Calculated properties

crystal & space group & theory & result \\
\hline
SrCaNi2P2 & Aea2 & r2SCAN & crystallographic density D_x 4.34 g/cm^3; energy above the convex hull of competing phases 31 meV/atom; cohesive energy of the solid 4.31 eV per atom; density of states at the Fermi level 0.14 per eV per atom \\
hexagonal potassium lanthanum tetrafluoride & P-6 & r2SCAN & crystallographic density D_x 4.55 g/cm^3; energy above the convex hull of competing phases 5 meV/atom; cohesive energy of the solid 5.40 eV per atom \\
Cs2SeI6 & Fm-3m & r2SCAN+rVV10 & crystallographic density D_x 4.89 g/cm^3; energy above the convex hull of competing phases -1 meV/atom; cohesive energy of the solid 2.29 eV per atom \\
KInTe2 & I-42d & PBE & crystallographic density D_x 3.97 g/cm^3; energy above the convex hull of competing phases 36 meV/atom; cohesive energy of the solid 2.67 eV per atom \\
YbNiAl2 & Cmcm & r2SCAN & crystallographic density D_x 6.75 g/cm^3; energy above the convex hull of competing phases -29 meV/atom; cohesive energy of the solid 4.05 eV per atom; density of states at the Fermi level 1.28 per eV per atom \\
Li2SrNi2N2 & Cmmm & r2SCAN+rVV10 & crystallographic density D_x 4.46 g/cm^3; energy above the convex hull of competing phases -24 meV/atom; cohesive energy of the solid 4.06 eV per atom; density of states at the Fermi level 0.35 per eV per atom \\
CuAl2PN4 & Pmn21 & r2SCAN & crystallographic density D_x 4.23 g/cm^3; energy above the convex hull of competing phases -43 meV/atom; cohesive energy of the solid 5.20 eV per atom \\
LiPtAsS2 & Cmc21 & PBE & crystallographic density D_x 6.06 g/cm^3; energy above the convex hull of competing phases -3 meV/atom; cohesive energy of the solid 3.94 eV per atom \\
TlPb6S7 & R-3 & r2SCAN & crystallographic density D_x 7.44 g/cm^3; energy above the convex hull of competing phases 17 meV/atom; cohesive energy of the solid 3.43 eV per atom \\
Ag4Hf3O8 & R-3m & PBE & crystallographic density D_x 7.82 g/cm^3; energy above the convex hull of competing phases 120 meV/atom; cohesive energy of the solid 5.61 eV per atom \\
Sc4ZrTl3 & I4/mcm & r2SCAN & crystallographic density D_x 7.89 g/cm^3; energy above the convex hull of competing phases 2 meV/atom; cohesive energy of the solid 3.85 eV per atom; density of states at the Fermi level 0.75 per eV per atom \\
Y5Rh3 & P63/mcm & r2SCAN & crystallographic density D_x 6.72 g/cm^3; energy above the convex hull of competing phases 39 meV/atom; cohesive energy of the solid 5.31 eV per atom; density of states at the Fermi level 0.87 per eV per atom \\
Cs2LiInF6 & Fm-3m & r2SCAN & crystallographic density D_x 5.08 g/cm^3; energy above the convex hull of competing phases 24 meV/atom; cohesive energy of the solid 4.06 eV per atom \\
Na4HgP2 & R-3m & r2SCAN+rVV10 & crystallographic density D_x 3.27 g/cm^3; energy above the convex hull of competing phases -9 meV/atom; cohesive energy of the solid 2.22 eV per atom \\
Sc3PbSe4 & Pm-3m & PBEsol & crystallographic density D_x 6.202 g/cm^3; mean nearest-neighbour distance 2.803 Å; a-axis length 5.606 Å; mean interatomic distance between scandium and its 6 nearest neighbouring atoms 2.803 Å; mean interatomic distance between lead and its 6 nearest neighbouring atoms 2.803 Å \\
ThRu2P2 & I4/mmm & r2SCAN & crystallographic density D_x 9.70 g/cm^3; energy above the convex hull of competing phases 58 meV/atom; cohesive energy of the solid 6.14 eV per atom; density of states at the Fermi level 0.49 per eV per atom \\